Calculated properties

* yttrium orthovanadate (YVO4) (I4_1/amd): r2SCAN enthalpy of formation -3.3 eV atom⁻¹
* matlockite-type BiOCl(001) with an Au(111) overlayer: r2SCAN+rVV10 (remark: this method failed a lab check: a work of adhesion's change between two substrates) work of separation 0.400 J/m2, work of adhesion W_ad (at most 2γ_metal) 0.399 J/m2, Young–Dupré contact angle 132 degrees
* scandium gallium germanide Sc5Ga2Ge2 (Cmce): r2SCAN net magnetic moment μ 0.0 Bohr magnetons per atom
* barium thorium antimonide BaThSb2 (R-3m): r2SCAN+rVV10 shifted to the HSE06 gap static refractive index n(0) 3.77, high-frequency dielectric constant 14.2, 589 nm refractive index 3.31, double refraction at long wavelengths 0.266, optical anisotropy Δn (589 nm) 0.265, E_onset (direct absorption, α = 1/μm) 0.82 eV
* C14H13BrF4N2O (P-1): r2SCAN+rVV10 shifted to the HSE06 gap static refractive index n(0) 1.72, high-frequency dielectric constant 2.95, 589 nm refractive index 1.76, double refraction at long wavelengths 0.181, optical anisotropy Δn (589 nm) 0.198, Abbe number (ν_d) 24
* B2 ZrRu (Pm-3m): r2SCAN λ_e-ph 0.16, relative contribution of the three lowest phonon branches to λ 49 %, superconducting transition temperature 0.00 K, superconducting Tc from anisotropic theory 0.00 K, electronic specific heat coefficient γ including electron-phonon enhancement 1.3 mJ/(K² mol of formula units), total density of states at E_F (spin up + spin down) 0.24 per eV per atom
* Zr5BSb3 (P6_3/mcm): r2SCAN shortest Zr–B bond length 2.45 Å, minimum Zr–Zr interatomic distance 2.89 Å, shortest Zr–Sb bond length 2.95 Å
* U4B3C5 (Pmm2), uniaxially strained by +1.2% along [100]: r2SCAN V/N 12 Å³/atom
* calcium niobium fluoride CaNbF6 (C2): HSE06 theoretical lowest direct bandgap 2.38 eV
* PdSiSb (P21/c): r2SCAN elastic stiffness constant C11 136 GPa, elastic stiffness constant C12 50.0 GPa, elastic stiffness constant C13 99.0 GPa, elastic stiffness constant C22 250 GPa, elastic stiffness constant C23 74.7 GPa, elastic stiffness constant C33 192 GPa
* In2B2N3As (P3m1): r2SCAN+rVV10 calculated density 5.754 g/cm^3, mean nearest-neighbour distance 1.877 Å, lattice parameter along the a axis 2.722 Å, unit-cell edge length c 16.56 Å, average distance from the N site to its first coordination shell 1.594 Å
* KDP (KH2PO4) (Cc): r2SCAN E_hull 6 meV per atom, crystal binding energy relative to isolated atoms 4.49 eV atom⁻¹, calculated density 2.32 g/cm^3 [experiment: KH2PO4 (I-42d): density 2.338 g/cm³ (298 K)]